First-principles data

r2SCAN, from the optical spectrum predicts that Nb2CP (P63/mmc) has a Drude plasma energy ħω_p of 5.13 eV.
r2SCAN, from the optical spectrum predicts that N36 Sc17 Ti18 (C2/m, #12) has a Drude plasma energy ħω_p of 3.93 eV.